DFT results

| crystal | space group | system | method | result | experimental value |
|---|---|---|---|---|---|
| PrLi₂IBr₂ | R3m | - | PBEsol | isochoric thermal pressure coefficient γV at room temperature calculated with PBEsol 3.33 MPa/K; adiabatic compression heating coefficient at room temperature calculated with PBEsol 17.3 K/GPa | - |
| IrFe₃Y₂ | R3̄m | - | r2SCAN | mass per unit volume 8.69 g/cm³; signed distance to the hull of all other phases (positive above) 49 meV atom⁻¹; cohesive energy (E_coh) 5.23 eV per atom; N(EF) 0.40 per eV per atom | - |
| Ba₂MgB₂O₆ | R3̄m | - | HSE06 | static dielectric constant 12 | - |
| GaAuPdSb | P3m1 | - | PET-OMAD-S (machine-learned potential) | bulk modulus 106 GPa | - |
| ordered Ga₀.₇₅Al₀.₂₅As₀.₇₅Sb₀.₂₅ | Pm | germanium-on-aluminum substitution, site fraction 1/4 | PBE | computed occupied-unoccupied gap 0.000 eV | - |
| Lu2InSbO6 | R3 | - | PBEsol | static dielectric constant 45 | - |
| NbYN₂Cl₂ | I4mm | - | r2SCAN+D4 | mass per unit volume 3.98 g/cm³; signed distance to the hull of all other phases (positive above) 111 meV atom⁻¹ | - |
| ZrBrCl | Pm | - | r2SCAN+rVV10 | four-phonon contribution to the total scattering rate of heat-carrying phonons at room temperature (BTE, r2SCAN) 3 %; highest directional κL at room temperature (r2SCAN+vdW) 22.8 W/(m·K) | - |
| yttrium lithium fluoride (LiYF₄) | I4₁/a | - | DD-r2SCANH with spin-orbit coupling | computed band gap 13.7 eV | optical gap 10.7 eV (single crystal, reflection spectra) |
| Ca₂AsCl | R3̄m | interstitial hydrogen atom | the study of a defect (r2SCAN+rVV10, against HSE06's band edges) | ΔEf of the defect at midgap under optimal growth conditions for its formation 0.85 eV; formation energy of interstitial H⁺ with the Fermi level at the valence band maximum 0.41 eV | - |
| AlNb₄Te₈ | F4̄3m | -1.5% equibiaxial strain in (111) | r2SCAN | computed band gap 0.0 eV | - |
| MoNaRbO₄ | Pna2₁ | - | r2SCANh | volume 19 Å3/atom | - |
| InTlN₂ | Cm | under +3% shear between [001] and [010] | PBEsol | energy relative to the unstrained structure 2.002 meV atom⁻¹; shearing stress (τ) 1.341 GPa | - |
| Ir₄ZrGd | F4̄3m | - | r2SCAN | bulk modulus 235 GPa | - |
| V₂ZrK₂O₈ | P3̄ | - | r2SCAN | magnetic moment 0.0 μ_B/atom | - |
| ReMoNbS₆ | Cm | 2D sheet, number of layers: 1 | PBE | surface ionization potential (IP) 5.7 eV | - |
| Mg2FeO4 | C2/m | - | r2SCAN+U | volume 10 Å3/atom | - |
| Ti₂AsTe₂ | P3̄m1 | - | r2SCAN+D4 | magnetic moment 0.0 μ_B/atom | - |
| NbTi₃C₄ | Pm3̄m | - | PBEsol | mass per unit volume 5.793 g/cm³; avg. NN distance rNN 2.168 Å; a-axis lattice constant 4.337 Å; mean nearest-neighbour (NN) distance of titanium for a coordination number of 6 2.168 Å; mean nearest-neighbour (NN) distance of niobium for a coordination number of 6 2.168 Å | - |
| triniobium octachloride (Nb₃Cl₈) | P3̄m1 | 2D sheet, 2 ML | PBE+D3(BJ) | cleavage energy 0.3 J m-2 | - |
| Bi₂Ni₃S₂ | I2₁3 | double counting: fixed, kelvin: 600 | PBEsol+DMFT at 600 K with a fixed double counting | magnetic-ion character at the poorer band edge in DMFT, set to 0 if gapless or if a wide band determines the gap 0.0 % | - |
| Cu2PtSe6 | Pnnm | - | r2SCAN | mass per unit volume 7.33 g/cm³; signed distance to the hull of all other phases (positive above) 45 meV atom⁻¹; cohesive energy (E_coh) 3.38 eV per atom | - |
| ordered Sn₀.₀₆₂₅Ge₀.₀₆₂₅Si₀.₈₇₅ | P4̄2m | +1.6% equibiaxial strain in (001) | PBE | ε⊥ (normal to the (001) plane) -1.206 % | - |
| HgK₂O₂ | I4/mmm | - | HSE06 | magnetic moment 0.0 μ_B/atom | - |